Computed values

WMoSeTe3 (Pmn21) by rVV10 -> conventional cell volume (12 atoms) 303.9 Å³